First-principles data

According to r²SCAN with spin–orbit coupling, SrPtGeO₅ (No. 15) (remark: The undoped crystal's own electrons and holes change the coefficient by 10 μV/K or more up to 10¹⁹ per cm³ at 600 K and up to 10²⁰ at 900 K, and the second set's often at heavier doping and lower temperature too. Those values, of which some even have their sign reversed, hang on the gap, and on giving electrons and holes the same relaxation time. r2SCAN usually makes a gap too narrow. HSE06 gives these bands a gap of 1.90 eV) has an undoped Seebeck coefficient at 600 K of -148 uV/K and an undoped Seebeck coefficient at 900 K of -79 uV/K.
At the PET-OMAD-S (machine-learned potential) level, tetragonal PtS (ε_biax = +0.75% in the (001) plane) shows an E_strained − E_unstrained of 0.850 meV per atom and a mean biaxial stress (tension positive) of 0.974 GPa.
According to r²SCAN+rVV10, Cu₂HgRuSe₄ (No. 4) has a cell volume per atom of 19.4 A^3/atom.
According to DFT (r2SCAN), NiInCr4Se8 (F-43m) has a bulk modulus K of 73 GPa.